Simulation summary

When YMnSi (space group Pnma) is calculated with r²SCAN, the volume is 19.2 Å3/atom.